Computed values

[MACE-MPA-0 (machine-learned potential)] La2EuCaMg2 (I4/mmm): lowest optical phonon at the zone centre (negative if imaginary) = 50.35 cm⁻¹